Simulation summary

Sr2Ga2F10·H2O in Cmce
functional: DFT-r2SCAN
unit cell volume: 1631 Å³
number of atoms in the cell: 136